Simulation summary

r²SCAN+rVV10 gives amorphous Sb27As18Se55 (remark: a learned potential made the glass) a harmonic specific heat at 100 K of 0.207 J g⁻¹ K⁻¹, a harmonic specific heat at 150 K of 0.240 J g⁻¹ K⁻¹, a harmonic specific heat at 200 K of 0.255 J g⁻¹ K⁻¹, a harmonic specific heat at 250 K of 0.263 J g⁻¹ K⁻¹, a harmonic specific heat at 300 K of 0.267 J g⁻¹ K⁻¹ and a harmonic specific heat at 400 K of 0.272 J g⁻¹ K⁻¹.
r²SCAN+rVV10 gives amorphous Al89Ba11 oxynitride with 43% N (remark: a learned potential made the glass) a harmonic specific heat at 100 K of 0.193 J g⁻¹ K⁻¹, a harmonic specific heat at 150 K of 0.329 J g⁻¹ K⁻¹, a harmonic specific heat at 200 K of 0.449 J g⁻¹ K⁻¹, a harmonic specific heat at 250 K of 0.549 J g⁻¹ K⁻¹, a harmonic specific heat at 300 K of 0.628 J g⁻¹ K⁻¹ and a harmonic specific heat at 400 K of 0.736 J g⁻¹ K⁻¹.
r²SCAN+rVV10 gives La0.62Hf0.38O1.449N0.161 glass (remark: a learned potential made the glass) a harmonic specific heat at 500 K of 0.335 J g⁻¹ K⁻¹ and a harmonic specific heat at 600 K of 0.343 J g⁻¹ K⁻¹.
r2SCAN meta-GGA gives glassy Ni66Si34 (remark: a learned potential made the glass) a harmonic specific heat at 100 K of 0.245 J g⁻¹ K⁻¹, a harmonic specific heat at 150 K of 0.345 J g⁻¹ K⁻¹, a harmonic specific heat at 200 K of 0.403 J g⁻¹ K⁻¹, a harmonic specific heat at 250 K of 0.437 J g⁻¹ K⁻¹, a harmonic specific heat at 300 K of 0.459 J g⁻¹ K⁻¹ and a harmonic specific heat at 400 K of 0.482 J g⁻¹ K⁻¹.
r²SCAN+rVV10 gives (TiO2)0.496(Bi2O3)0.233(Ta2O5)0.18(La2O3)0.09 glass (remark: a learned potential made the glass) a harmonic specific heat at 500 K of 0.381 J g⁻¹ K⁻¹ and a harmonic specific heat at 600 K of 0.393 J g⁻¹ K⁻¹.
r²SCAN+rVV10 gives amorphous Ti90Ge10 oxide (remark: a learned potential made the glass) a harmonic specific heat at 100 K of 0.234 J g⁻¹ K⁻¹, a harmonic specific heat at 150 K of 0.381 J g⁻¹ K⁻¹, a harmonic specific heat at 200 K of 0.499 J g⁻¹ K⁻¹, a harmonic specific heat at 250 K of 0.590 J g⁻¹ K⁻¹, a harmonic specific heat at 300 K of 0.657 J g⁻¹ K⁻¹ and a harmonic specific heat at 400 K of 0.744 J g⁻¹ K⁻¹.
r2SCAN meta-GGA gives glassy Zr50Pt35P15 (remark: a learned potential made the glass) a harmonic specific heat at 500 K of 0.207 J g⁻¹ K⁻¹ and a harmonic specific heat at 600 K of 0.208 J g⁻¹ K⁻¹.